Calculated properties

At the GGA-PBEsol level, Na₃Nb₂BiO₉ [P3̄m1] shows a lowest optical phonon at the zone centre (negative if imaginary) of -108.2 cm⁻¹, a mean electronic relative permittivity of 5.633 and a long-wavelength refractive index (mean over directions) of 2.373.

According to r²SCAN, Sr₂Au₄InGe₃ [P4̄m2] has a plasma frequency of 4.95 eV, a rms Fermi velocity of 7.52 ×10⁵ m/s, a resistivity times mean free path of 15.5 ×10⁻¹⁶ Ω m², a lowest plasma frequency of 4.18 eV, a highest plasma frequency of 5.29 eV and a resistivity times mean free path along best axis of 13.4 ×10⁻¹⁶ Ω m².